When BaTi2P2 (space group I4/mmm) is calculated with hybrid DFT (HSE06), the mean atomic volume is 21.9 Å^3/atom. When fergusonite-type NdTaO4 is calculated with hybrid DFT (HSE06) (remark: 4f levels left out), the calculated minimum direct band gap is 5.87 eV, the calculated electronic band gap Eg with SOC included is 5.66 eV and the calculated direct band gap with SOC is 5.84 eV. We ran DFT (r2SCAN) on SnSiO4 (space group Cmmm) (+1% uniaxial strain along [001]) and found that its frequency of the lowest Γ-point optical mode (negative values denote imaginary frequencies) is 152.8 cm⁻¹, its Tr(κL)/3 at room temperature is 24.96 W/(m K) and its lattice thermal conductivity (κxx + κyy + κzz)/3 at room temperature with one isotope per element is 25.87 W/(m K). We ran r²SCAN+rVV10 on Pd4Zn (space group R-3m) and found that its bulk elastic modulus is 182 GPa. When Ni8Be3AlSi4 (space group R3) is calculated with DFT (r2SCAN), the formation energy per atom is -0.52 eV per atom. When Cs2RuCl2F4 (space group Fmmm) is calculated with DFT (r2SCAN), the ΘCW is -6.7 K. We ran HSE06+SOC on hole-type charge carriers in YB2C2 (space group P4/mbm) and found that its absolute Seebeck coefficient S(T = 600 K) at doping level N = 1e+18 cm⁻³ is -9 μV/K, its absolute Seebeck coefficient S(T = 600 K) at doping level N = 1e+19 cm⁻³ is -9 μV/K, its absolute Seebeck coefficient S(T = 600 K) at doping level N = 1e+20 cm⁻³ is -9 μV/K and its absolute Seebeck coefficient S(T = 600 K) at doping level N = 1e+21 cm⁻³ is -10 μV/K. We ran DFT (r2SCAN) on LaGaMoO6 (space group P21/m) and found that its net spin moment is 0.00 μB/atom. When La2YRh9 (space group R-3m) is calculated with DFT (r2SCAN), the mean net atomic charge of La from Bader analysis is 1.41 e, the mean net atomic charge of Y from Bader analysis is 1.83 e and the mean net atomic charge of Rh from Bader analysis is -0.52 e. When Ca on Ga's site next to a vacancy of Ga in wurtzite GaN (space group P63mc) is calculated with hybrid DFT (HSE06) (remark: the host may rearrange around Ca_Ga–v_Ga(-1); Ca_Ga–v_Ga can rearrange into a lower defect), the metastable (−/2−) thermodynamic transition level above the valence band edge is 2.41 eV and the metastable (−/2−) thermodynamic transition level below the conduction band edge is 0.79 eV. When NaGdPdO3 (space group C2/m) is calculated with DFT (r2SCAN), the formation energy per atom is -2.14 eV per atom. We ran r²SCAN with HSE06 band edges on Ge on Cd's site in BeCdGe2P4 (space group I-4) (remark: further charges may be stable) and found that its emission FWHM at room temperature for hole capture in charge state +1 is 0.29 eV.